Computed values

## CeAu4Cd2 in I4/mmm, (110) surface, ending in Au over 2 Cd
r2SCAN results
work function: 4.2 eV